Calculations on Sb4 Zr5 (No. 193) with r²SCAN yield a heat capacity Cv at 50 K of 79.2 J/(mol K), a heat capacity Cv at 100 K of 161.1 J/(mol K), a heat capacity Cv at 200 K of 205.2 J/(mol K), a heat capacity Cv at 298 K of 215.1 J/(mol K), a heat capacity Cv at 600 K of 222.3 J/(mol K) and a heat capacity Cv at 1000 K of 223.2 J/(mol K).
With r2SCAN+U, we obtain for FeVMoO7 (P-1) a heat capacity Cv at 50 K of 36 J/(mol K), a heat capacity Cv at 100 K of 85 J/(mol K), a heat capacity Cv at 200 K of 149 J/(mol K), a heat capacity Cv at 298 K of 183 J/(mol K), a heat capacity Cv at 600 K of 225 J/(mol K) and a heat capacity Cv at 1000 K of 240 J/(mol K).
With r²SCAN, we obtain for Ca1 Ir1 O6 Sc1 (No. 163) a heat capacity Cv at 50 K of 27.0 J/(mol K), a heat capacity Cv at 100 K of 70.2 J/(mol K), a heat capacity Cv at 200 K of 136.8 J/(mol K), a heat capacity Cv at 298 K of 172.8 J/(mol K), a heat capacity Cv at 600 K of 208.8 J/(mol K) and a heat capacity Cv at 1000 K of 218.7 J/(mol K).
Calculations on BiSb3Te6 (R-3m) with r2SCAN+rVV10 yield a heat capacity Cv at 50 K of 154 J/(mol K), a heat capacity Cv at 100 K of 217 J/(mol K), a heat capacity Cv at 200 K of 241 J/(mol K), a heat capacity Cv at 298 K of 245 J/(mol K), a heat capacity Cv at 600 K of 248 J/(mol K) and a heat capacity Cv at 1000 K of 249 J/(mol K).
Calculations on As2O2Cl6 (P21/c) with r2SCAN+rVV10 yield a heat capacity Cv at 50 K of 74 J/(mol K), a heat capacity Cv at 100 K of 126 J/(mol K), a heat capacity Cv at 200 K of 184 J/(mol K), a heat capacity Cv at 298 K of 211 J/(mol K), a heat capacity Cv at 600 K of 238 J/(mol K) and a heat capacity Cv at 1000 K of 245 J/(mol K).
With r2SCAN+rVV10, we obtain for Cl2 Hg3 Se2 (No. 199) a heat capacity Cv at 50 K of 91.0 J/(mol K), a heat capacity Cv at 100 K of 137.9 J/(mol K), a heat capacity Cv at 200 K of 163.1 J/(mol K), a heat capacity Cv at 298 K of 169.4 J/(mol K), a heat capacity Cv at 600 K of 172.9 J/(mol K) and a heat capacity Cv at 1000 K of 174.3 J/(mol K).
With r²SCAN, we obtain for Cr1 Li1 S4 Sn1 (No. 74) a heat capacity Cv at 50 K of 24.5 J/(mol K), a heat capacity Cv at 100 K of 72.8 J/(mol K), a heat capacity Cv at 200 K of 133.0 J/(mol K), a heat capacity Cv at 298 K of 153.3 J/(mol K), a heat capacity Cv at 600 K of 168.7 J/(mol K) and a heat capacity Cv at 1000 K of 172.2 J/(mol K).
Calculations on In1 Li1 O4 Si1 (No. 62) with r²SCAN yield a heat capacity Cv at 50 K of 13.3 J/(mol K), a heat capacity Cv at 100 K of 45.5 J/(mol K), a heat capacity Cv at 200 K of 94.5 J/(mol K), a heat capacity Cv at 298 K of 122.5 J/(mol K), a heat capacity Cv at 600 K of 156.1 J/(mol K) and a heat capacity Cv at 1000 K of 167.3 J/(mol K).
Calculations on Br5 Hg2 I4 Tl5 (No. 140) with r2SCAN+rVV10 yield a heat capacity Cv at 50 K of 298 J/(mol K), a heat capacity Cv at 100 K of 366 J/(mol K), a heat capacity Cv at 200 K of 390 J/(mol K), a heat capacity Cv at 298 K of 395 J/(mol K), a heat capacity Cv at 600 K of 398 J/(mol K) and a heat capacity Cv at 1000 K of 398 J/(mol K).
Calculations on Na2 Se3 Zr1 (No. 12) with r²SCAN yield a heat capacity Cv at 50 K of 52.8 J/(mol K), a heat capacity Cv at 100 K of 106.8 J/(mol K), a heat capacity Cv at 200 K of 136.2 J/(mol K), a heat capacity Cv at 298 K of 143.4 J/(mol K), a heat capacity Cv at 600 K of 148.2 J/(mol K) and a heat capacity Cv at 1000 K of 148.8 J/(mol K).
Calculations on Nd2(C3H2O6)3·6H2O (No. 155) with r2SCAN+rVV10 yield a heat capacity Cv at 50 K of 122 J/(mol K), a heat capacity Cv at 100 K of 270 J/(mol K), a heat capacity Cv at 200 K of 482 J/(mol K), a heat capacity Cv at 298 K of 641 J/(mol K), a heat capacity Cv at 600 K of 922 J/(mol K) and a heat capacity Cv at 1000 K of 1086 J/(mol K).
With r2SCAN+U, we obtain for At1 Ba1 Ni1 O6 (No. 5) a heat capacity Cv at 50 K of 36.9 J/(mol K), a heat capacity Cv at 100 K of 79.2 J/(mol K), a heat capacity Cv at 200 K of 140.4 J/(mol K), a heat capacity Cv at 298 K of 174.6 J/(mol K), a heat capacity Cv at 600 K of 208.8 J/(mol K) and a heat capacity Cv at 1000 K of 218.7 J/(mol K).